## Ge1 O1 Sc1 (P4/nmm)
DFT (PBEsol) results
volume of the unit cell (6 atoms): 92.10 Å³

## NaSbB6O12 (P-3)
r2SCAN+rVV10 results
cell volume: 253.0 Å³
number of atoms in the cell: 20
volume per atom: 12.65 Å³

## Be2Ge (Fm-3m)
DFT (PBEsol) results
unit cell volume: 151.7 Å³
number of atoms in the cell: 12

## Co2 Si2 Ta1 Ti1 (Amm2)
rVV10 results
unit-cell volume (Z = 2): 160.9 Å³

## Al4 In2 N3 Sb3 (Cm)
DFT (r2SCAN) results
unit-cell volume (24 atoms): 507.8 Å³

## Au1 Ba1 Ca1 (P2_1/c)
DFT (r2SCAN) results
volume of the conventional unit cell: 469.3 Å³
number of formula units Z: 4

## La2TiTa3N8 (Cm)
DFT (PBEsol) results
volume of the unit cell (28 atoms): 337.7 Å³

## Mn3 Na2 O7 (P-1)
DFT (r2SCAN) results
volume of the unit cell (24 atoms): 269.5 Å³